Task: estimate the r2SCAN with HSE06 band edges result for F on O's site in Cd4Al6MoO16 (space group I-43m) (site 8c at 0.11 0.11 0.11, in the growth that favours it most).
Answer: formation energy (E_F = E_g/2) -0.11 eV

Q: What does r2SCAN with HSE06 band edges give for O on F's site in SrCaF4 (space group R-3m) (site 6c at 0 0 0.38, in the growth that favours it most)?
A: The formation energy (E_F = E_g/2) is 1.21 eV.

Task: estimate the r2SCAN with HSE06 band edges result for the point defect H_{i} in natrotantite (Na2Ta4O11) (at the chemical potential limit most favorable to the defect).
Answer: formation energy (E_F = E_g/2) 0.28 eV

Task: estimate the r2SCAN with HSE06 band edges result for the point defect Al_{Zn} in mercury zinc sulfide (HgZnS2) (space group Pmn21) (at the chemical potential limit most favorable to the defect).
Answer: formation energy (E_F = E_g/2) -0.13 eV